Computed values

Calculations on RbICl2 (P63/mmc) with DFT (PBEsol) yield an effective mass of electrons of 0.96 mₑ. Calculations on post-aragonite CaCO3 (Pmmn) (at 6 GPa) with DFT-LDA (remark: doubtful) yield an effective mass of electrons of 1.80 mₑ. Calculations on LuSeO3F (P-1) (-1% (001) biaxial strain) with DFT (PBEsol) yield an effective mass of electrons of 1.88 mₑ. With r2SCAN+rVV10, we obtain for NpY2Na2S6 (C2/m) an effective mass of electrons of 4.30 mₑ. Calculations on ZnF2 (Cmce) with r2SCAN+rVV10 yield an effective mass of electrons of 0.50 mₑ. With r2SCAN+D3(BJ), we obtain for C10H10F6ClN2P (C2/m) (+1.5% shear, axes [100] and [010]) (remark: doubtful) an effective mass of electrons of 3.46 mₑ. Calculations on B2 CsBr with WC yield an effective mass of electrons of 0.31 mₑ. With r2SCAN+U, we obtain for double perovskite In2MnNiO6 an effective mass of electrons of 1.60 mₑ. With EV93, we obtain for Y3Sc2Ga2N7 (R-3m) an effective mass of electrons of 0.36 mₑ. Calculations on NbTaI6Br2 (C2) (under uniaxial strain of -0.75% in the [010] direction) with r2SCAN+D3(BJ) yield an effective mass of electrons of 1.44 mₑ. Calculations on BaCoSe2O6 (Pnma) with r2SCAN+U yield an effective mass of electrons of 3.20 mₑ. With r2SCAN+rVV10, we obtain for a two-dimensional crystal of SnGeS3 (P21/c) (1 ML) an effective mass of electrons of 0.51 mₑ. With r2SCAN+rVV10, we obtain for BeCdSn2As4 (I-4) an effective mass of electrons of 0.07 mₑ. With HLE16, we obtain for CaCu2SiSe4 (I-42m) (remark: doubtful) an effective mass of electrons of 0.42 mₑ. With r2SCAN+rVV10, we obtain for PdTiSe2 (C2/m) an effective mass of electrons of 1.40 mₑ. Calculations on antipolar orthorhombic ZrO2 with DFT (r2SCAN) yield an effective mass of electrons of 1.50 mₑ.